Simulation summary

## monoclinic C3H6Cl4CuN2O (space group P2_1/c, no. 14)
r2SCAN+rVV10 results
elastic constant (C44): 4.0 GPa
elastic constant (C55): 4.3 GPa
elastic constant (C66): 14.3 GPa
elastic constant (C15): 1.1 GPa
elastic constant (C25): 1.7 GPa
elastic constant (C35): 0.3 GPa

## triclinic C7H8N2O2 (space group P-1, no. 2)
r2SCAN+rVV10 results
elastic constant (C45): -4.5 GPa
elastic constant (C46): -1.0 GPa
elastic constant (C56): 4.2 GPa

## triclinic PdAs2F12 (space group P-1, no. 2)
r2SCAN+rVV10 results
elastic constant (C24): 1.8 GPa
elastic constant (C25): 0.6 GPa
elastic constant (C26): -1.3 GPa
elastic constant (C34): -6.4 GPa
elastic constant (C35): 4.0 GPa
elastic constant (C36): -3.0 GPa

## orthorhombic FeSc3B7 (space group Cmcm, no. 63)
r2SCAN results
elastic constant (C44): 212 GPa
elastic constant (C55): 204 GPa
elastic constant (C66): 197 GPa

## monoclinic CrPSe3S (space group C2/m, no. 12)
r2SCAN+rVV10 results
elastic constant (C11): 110 GPa
elastic constant (C12): 32.5 GPa
elastic constant (C13): 13.5 GPa
elastic constant (C22): 73.6 GPa
elastic constant (C23): 11.3 GPa
elastic constant (C33): 25.9 GPa

## rhombohedral PdCa2Si (space group R3m, no. 160)
r2SCAN+rVV10 results
elastic constant (C11): 81.6 GPa
elastic constant (C12): 28.0 GPa
elastic constant (C13): 13.2 GPa
elastic constant (C33): 33.1 GPa
elastic constant (C44): 6.0 GPa
elastic constant (C14): 2.5 GPa

## orthorhombic Re2Lu5C7 (space group Cmmm, no. 65)
r2SCAN results
elastic constant (C44): 141 GPa
elastic constant (C55): 68.1 GPa
elastic constant (C66): 91.0 GPa

## triclinic C26H20Eu2N4O18 (space group P-1, no. 2)
r2SCAN+rVV10 results
elastic constant (C11): 36.5 GPa
elastic constant (C12): 14.2 GPa
elastic constant (C13): 18.9 GPa
elastic constant (C22): 64.8 GPa
elastic constant (C23): 13.2 GPa
elastic constant (C33): 24.8 GPa